Simulation summary

Calculations on ScTeCl [#63] with derived from perturbation theory for the dielectric response (r2SCAN) yield a greatest of the three principal refractive indices of 3.06 and a largest principal Born effective charge of Sc of 5.15 e. With derived from perturbation theory for the dielectric response (r2SCAN), we obtain for TlBiTe₂ [#166] a greatest of the three principal refractive indices of 4.92 and an average Born effective charge of Bi of 6.94 e. Calculations on AgZn₂InTe₄ [#121] with derived from perturbation theory for the dielectric response (r2SCAN) yield a greatest of the three principal refractive indices of 2.96 and an average Born effective charge of In of 2.74 e. With derived from perturbation theory for the dielectric response (r2SCAN), we obtain for VO₂F [#33] a greatest of the three principal refractive indices of 2.53 and a largest principal Born effective charge of V of 7.81 e. Calculations on Bi₂GeTeSe₃ [#160] with derived from perturbation theory for the dielectric response (r2SCAN) yield a greatest of the three principal refractive indices of 5.00 and an average Born effective charge of Ge of 5.37 e. Calculations on TbBiTe3 [R-3m] with derived from perturbation theory for the dielectric response (r2SCAN) yield a greatest of the three principal refractive indices of 4.03 and an average Born effective charge of Bi of 5.24 e. With derived from perturbation theory for the dielectric response (r2SCAN), we obtain for SnS₂ [#141] a greatest of the three principal refractive indices of 2.96 and an average Born effective charge of Sn of 4.99 e. With derived from perturbation theory for the dielectric response (r2SCAN), we obtain for K2NiF4-type Ba₂ZrO₄ a greatest of the three principal refractive indices of 2.06 and a largest principal Born effective charge of Zr of 5.84 e.